First-principles data

Formula & Symmetry & System & Theory & Remark & Result \\
\hline
V$_{2}$Co$_{9}$Zn & P4/mmm, no. 123 & - & r²SCAN & - & unscreened plasma energy of free electrons 3.78 eV; least unscreened plasma energy over polarisations 2.83 eV; lowest plasmon 12.90 eV; plasmonic quality −ε1/ε2 at 633 nm 0.23; sunlight absorbed by an opaque piece 34 %; daylight through a 10 nm film 12 % \\
LaRh$_{2}$Ga$_{2}$ & P4/nmm, no. 129 & - & r²SCAN & - & elastic constant (C11) 173 GPa; elastic constant (C12) 96.0 GPa; elastic constant (C13) 104 GPa; elastic constant (C33) 176 GPa; elastic constant (C44) 28.7 GPa; elastic constant (C66) 32.1 GPa \\
MgP$_{6}$N$_{12}$H$_{4}$ & Cmce, no. 64 & - & HSE06 & - & calculated band gap 5.64 eV \\
Gd$_{3}$Ag$_{3}$GeSi$_{2}$ & P$\bar{6}$2m, no. 189 & - & r²SCAN & - & resistivity times mean free path along worst axis 214 ×10⁻¹⁶ Ω m² \\
alpha-bismuth triborate & - & - & HSE06 & - & calculated least direct gap 5.85 eV \\
ZrSnO$_{4}$ & C2/c, no. 15 & evaluated at temperature T = 600 K & r²SCAN & - & lattice thermal conductivity (a) 4.2 W/(m K); lattice thermal conductivity (b) 2.7 W/(m K); lattice thermal conductivity (c) 3.7 W/(m K) \\
Sn$_{2}$TeS & R$\bar{3}$m, no. 166 & - & r²SCAN+rVV10 & - & shear modulus 31.2 GPa; Young's modulus 78.2 GPa; Poisson ratio 0.25; density 5.95 g/cm³; hydrostatic bulk modulus 52.4 GPa; universal anisotropy index 2.0 \\
Sc$_{6}$CoBi$_{2}$ & P$\bar{6}$2m, no. 189 & - & r²SCAN & - & unscreened plasma energy of free electrons 1.90 eV; least unscreened plasma energy over polarisations 1.45 eV; lowest plasmon 14.19 eV; sunlight absorbed by an opaque piece 52 %; daylight through a 10 nm film 32 %; width of hyperbolic range 0.00 eV \\
Mo$_{2}$W$_{5}$ & R$\bar{3}$m, no. 166 & - & PBEsol & - & bulk modulus 310 GPa \\
monoclinic hafnia & - & W$_\text{Hf}$–Y$_\text{Hf}$ center & PBE0 & - & transition level above valence band (+1/0) 3.42 eV; transition level above valence band (0/-1) 4.09 eV; transition level above valence band (-1/-2) 5.56 eV \\
La$_{2}$Ir$_{2}$Ge$_{2}$C & C2/m, no. 12 & - & r²SCAN & - & states at the Fermi level 0.59 per eV per atom \\
Sc$_{4}$Rh$_{2}$Cu$_{3}$ & C2/m, no. 12 & - & r²SCAN & - & reflectance (450 nm) 41 %; reflectance (550 nm) 43 %; reflectance (633 nm) 53 %; reflectance (650 nm) 55 % \\
rock-salt InP & Fm-3m & +0.5% biaxial strain in the (110) plane & GFN1-xTB (tight binding) & - & lowest optical phonon at the zone centre (negative if imaginary) 226.2 cm⁻¹ \\
melt-quenched amorphous Si$_{21.6}$B$_{9}$Ca$_{7.3}$Y$_{2.8}$O$_{41.5}$N$_{17.8}$ & - & - & r²SCAN with HSE06's shift & a learned potential made the glass & calculated Tauc gap 5.205 eV; refractive index at 633 nm 1.746 \\
Tl$_{3}$LaNp$_{2}$Se$_{6}$ & C2/m, no. 12 & - & HSE06 & - & calculated band gap 1.82 eV \\
SrAg$_{2}$MgF$_{6}$ & P2$_{1}$/c, no. 14 & valence-band holes & r²SCAN with spin–orbit coupling & The holes are so heavy that they may hop rather than move in bands, which the calculation assumes & Seebeck coefficient at 900 K (doping 1e+18 per cm³) 861 μV/K; Seebeck coefficient at 900 K (doping 1e+19 per cm³) 662 μV/K; Seebeck coefficient at 900 K (doping 1e+20 per cm³) 464 μV/K; Seebeck coefficient at 900 K (doping 1e+21 per cm³) 264 μV/K \\